Simulation summary

CdAs2 (space group Pna21) by HSE06 => computed band gap 1.65 eV [expt.: CdAs2 (I4122): band gap = 1.0 eV (approximate value, crystalline)]
Ag₇S₂ClF₂ (space group Imm2) by r²SCAN shifted to the HSE06 gap => refractive index at 589 nm (along a) 3.02, refractive index at 589 nm (along b) 2.56, refractive index at 589 nm (along c) 3.00
Hf₂Ti₂CN₃ (space group P3̄m1) by HSE06 => density of states within about 0.2 eV of the Fermi level 0.220 states/eV per atom, shear modulus (Hill average) 147.7 GPa, Young's modulus (Hill average) 375.2 GPa, elastic constant C11 542.5 GPa, elastic constant C12 164.6 GPa, elastic constant C13 94.32 GPa
La₃Ti₄O₁₂(100) (space group Im3̄) by r2SCAN (remark: on the La3O4 side of (100), next to La and O) => barrier to splitting gaseous H2 in r2SCAN 0.18 eV, barrier to splitting adsorbed H2 in r2SCAN 0.29 eV, transition-state energy for splitting H2 in r2SCAN 0.18 eV, energy of H2's fragments side by side in r2SCAN 0.03 eV
KAuSe (space group Cmcm), hydrogen interstitial defect by HSE06 (remark: further charges may be stable) => transition level above valence band (+1/-1) 1.33 eV, transition level below conduction band (+1/-1) 1.41 eV
In₅GaS₈ (space group I4̄), at a pressure of 6 GPa by r2SCAN => change in volume -14.64 %
Fr₂AgBiCl₆ (space group Fm3̄m) by HSE06 => computed least direct gap 3.84 eV, computed band gap with spin-orbit coupling 2.30 eV, computed least direct gap with spin-orbit coupling 2.78 eV
Co₃Ni₃Rh₂ (space group Pmmn) by r2SCAN => states at the Fermi level 0.68 per eV per atom
Al₂SiTe (space group I4̄2d), missing tellurium atom by r²SCAN+rVV10 with HSE06 band edges => emission width at 300 K (electron capture at charge +1) 0.36 eV
Sr₂BiAuO₆ (space group C2/m) by r2SCAN => bulk over shear modulus 3.07, longitudinal sound speed 4.49 km/s, transverse sound speed 2.14 km/s, mean sound speed 2.41 km/s, Debye temperature 290 K, minimum lattice thermal conductivity 0.80 W/(m K)
Ba₃Sr₃Ir₃Al₂Ga (space group Cm), uniaxial strain ∥ [010]: +1.6%, transverse dimensions constant by r2SCAN => density of states within about 0.4 eV of the Fermi level 0.779 states/eV per atom, energy relative to the unstrained cell 1.846 meV/atom, uniaxial stress, positive in tension 0.952 GPa
Ni₄Sn₇As₆ (space group R3̄) by r2SCAN => formation energy -0.10 eV/atom
BaY2O4 (space group Pnma), Y vacancy, site 4c at 0.07 0.25 0.39, in the growth that favours it most by r²SCAN with HSE06 band edges (remark: further charges may be stable) => formation energy with Fermi level at valence band top (charge +1) 3.91 eV, formation energy with Fermi level at valence band top (charge 0) 4.96 eV, formation energy with Fermi level at valence band top (charge -1) 6.04 eV, formation energy with Fermi level at valence band top (charge -2) 6.89 eV, formation energy with Fermi level at valence band top (charge -3) 8.71 eV
Ru₃Nb₅O₁₆ (space group P1) by r2SCAN => density 6.32 g/cm³, energy above competing phases 58 meV/atom, cohesive energy 6.33 eV/atom, states at Fermi level 0.09 per eV per atom
Eu₂BiInO₇ (space group Imma) by HSE06 => computed band gap 2.20 eV
Zr2Co3Zn (space group R-3m) by r2SCAN (remark: metallic, and in good metals electrons carry most of the heat) => bulk over shear modulus 2.18, longitudinal sound speed 5.26 km/s, transverse sound speed 2.81 km/s, mean sound speed 3.14 km/s, Debye temperature 381 K, minimum lattice thermal conductivity 1.0 W/(m K)
VW (space group P4/nmm) by r2SCAN => interband ε2 (3 eV) 21, interband ε2 (5 eV) 17
TiSi2C3 (space group Imm2) by SevenNet-0 (machine-learned potential) => lowest optical phonon at the zone centre (negative if imaginary) 194.9 cm⁻¹
Sr₂Ag₄Ga₂SnSi (space group C2) by MACE-MPA-0 (machine-learned potential) => elastic Debye temperature 156.6 K
Nd₃Cu₄Ge₄ (space group Immm) by r2SCAN => interband ε2 (3 eV) 18, interband ε2 (5 eV) 9.3
Rh₂InSn (space group P4/mmm) by r2SCAN => absorption of a small sphere in water (400 to 700 nm) 18 μm²/μm³, absorption of a small sphere in water (700 to 1350 nm) 7.5 μm²/μm³
CuHg₂AlTe₄ (space group Pmn2₁) by PBEsol => onset of strong absorption (10 per μm) 1.704 eV, reflectance at 589 nm 41.43 %, refractive index at 589 nm 4.091, refractive index at 193 nm 1.357, extinction coefficient at 193 nm 2.094
W contact on GaP (001) by r²SCAN with HSE06 band edges (remark: this method failed a lab check: a barrier's change between two contacts on one III–V crystal; this method failed a lab check: a barrier's change between two nitrides or other such compounds on Si or Ge) => electron barrier 1.04 eV, hole barrier 1.19 eV
tetragonal SrTiO₃, v(O) migration, 2+ charge state by CCSD(T) embedded in RPA+ (remark: not checked against measurements) => migration barrier (one hop, over the shortest distance, 2.77 Å) 0.50 eV
Mn₂P₂S₇ (space group C2) by r2SCAN => magnetic moment 0.00 μB/atom
VRu4Si3 (space group P4/mmm) by r2SCAN => volume 12.6 Å³/atom
MgZrAl (space group P6̄2m), zinc dopant on an aluminum site (next to 2 Al, 3 Mg and 6 Zr), substitution level 1/9 by r2SCAN => density of states within about 0.4 eV of the Fermi level 0.531 states/eV per atom
V₂IrGa (space group Immm) by r2SCAN (remark: The state that began with all its spins parallel has lost its moments, and lies 22 meV per spin above this order in r2SCAN, which is far less than parallel spins do in the model. So its spins don't follow the model, and none of these values can be relied on) => Neel temperature 596 K, mean field temperature 940 K, Curie Weiss temperature -1020 K, magnon bandwidth 587 meV
K2Np3O8(TeO3)2 (space group P-1) by r²SCAN+U => magnetisation 0.033 T
a-Si₀.₉La₀.₁O₁.₆₇N₀.₁₉ in contact with 4H-SiC by r²SCAN with hybrid band edges (remark: a learned potential made the glass; this method failed a lab check: barrier for electrons) => electron barrier 2.353 eV
NaLa₂PaO₆ (space group R3) by r2SCAN => electron density of states mass 29 m_e, effective density of conduction states at 300 K 3.9e+21 per cm³, distance to the next conduction band 0.51 eV, hole mass 7.4 m_e, hole density of states mass 17 m_e, effective density of valence states at 300 K 1.7e+21 per cm³
AgCuCdSnSe₄ (space group I4̄) by r²SCAN+rVV10 => formation energy -0.41 eV/atom